Simulation summary

When Sr3Sn5 in Cmcm is calculated with linear response in r2SCAN, the electron-phonon coupling constant λ (r2SCAN) is 0.54. We ran r2SCAN on Sr5Pt2In in I4/mcm and found that its reflectance at a wavelength of 450 nm is 49 %, its reflectance at a wavelength of 550 nm is 52 %, its reflectance at a wavelength of 633 nm is 52 % and its reflectance at a wavelength of 650 nm is 52 %.